DFT results

* CuAg4 (C2/m): r2SCAN meta-GGA conventional cell volume (20 atoms) 322.6 Å³
* Nb5W3 (P4/mmm): r2SCAN+SOC cell volume 136.9 Å³, number of formula units Z 1
* TlF (Fm-3m): r2SCAN+rVV10 cell volume V (8 atoms) 167.5 Å³
* Nb6InPb (Pm-3): GGA-PBEsol unit-cell volume (Z = 1) 146.9 Å³
* Ti4V4C3N (I4mm): MACE-MPA-0 (machine-learned potential) unit-cell volume (24 atoms) 274.5 Å³
* GdCuOSe (P4/nmm): PBEsol+U cell volume (8 atoms) 130.0 Å³
* YNpSb2 (P4/mmm): PET-OMat-S (machine-learned potential) unit cell volume (Z = 1) 121.2 Å³
* Pd3Pb (R-3m): SCAN+rVV10 volume of the unit cell (hexagonal axes) 198.5 Å³, number of formula units Z 3, volume per atom 16.54 Å³
* HfZrO4 (Cmmm): GGA-PBE unit-cell volume (12 atoms) 155.1 Å³, volume per atom 12.93 Å³
* Hf3C2N (P-3m1): r2SCAN meta-GGA conventional cell volume (6 atoms) 73.32 Å³
* Ni2Mo3O8 (P63mc): HSE06+D3 (remark: D3 may have made this false) unit cell volume (26 atoms) 275.1 Å³
* Pb4Sn2Te3Se3 (C2/m): BEEF-vdW unit-cell volume 789.9 Å³, number of atoms in the cell 24